Computed values

Compound	Symmetry	Theory	Remark	ΔE$_{f}$ [eV per atom]
Mn$_{2}$Fe$_{3}$Ga$_{3}$	Cmmm	r²SCAN	-	-0.13
HfZrTa$_{2}$Se$_{8}$	C2/m	optB88-vdW	doubtful: it includes the strain energy of another functional's geometry	-1.06
NiAu2Ga2	P21/m	r²SCAN	-	-0.22
C20H34N6NiO4	P-1	r2SCAN+rVV10	-	-0.24